- Mg2PbZnS4 in P3m1: PBEsol+D3(BJ) conduction-band effective mass 0.70 m_0